Simulation summary

We ran MACE-MPA-0 (machine-learned potential) on ZnYGaSn (Pmmm, #47) (remark: without LO-TO splitting) and found that its highest-frequency Γ mode without LO–TO splitting is 173 cm-1. When SrZr(BO3)2 (R-3, #148) is calculated with r²SCAN (remark: without LO-TO splitting), the highest-frequency Γ mode without LO–TO splitting is 1245 cm-1. We ran r²SCAN on La2AgAuIn2Ga4 (C2, #5) (-0.8% isotropic strain within the (001) plane) (remark: without LO-TO splitting) and found that its highest-frequency Γ mode without LO–TO splitting is 228 cm-1. We ran SevenNet-0+D3(BJ) (machine-learned potential) on C5H3ClN2O2 (P1, #1) (external pressure of 4 GPa) (remark: without LO-TO splitting) and found that its highest-frequency Γ mode without LO–TO splitting is 3309 cm-1. When Sc2Se2Te (Immm, #71) is calculated with LDA (remark: without LO-TO splitting), the highest-frequency Γ mode without LO–TO splitting is 259 cm-1. We ran r²SCAN on CsK2RhCl6 (R-3) (at 6 GPa) (remark: without LO-TO splitting) and found that its highest-frequency Γ mode without LO–TO splitting is 329 cm-1. We ran r²SCAN on Al7C3N3 (P63mc) (remark: without LO-TO splitting) and found that its highest-frequency Γ mode without LO–TO splitting is 862 cm-1. When SrRuSn3 (I4mm, #107) is calculated with PET-OMat-S (machine-learned potential) (remark: without LO-TO splitting), the highest-frequency Γ mode without LO–TO splitting is 219 cm-1.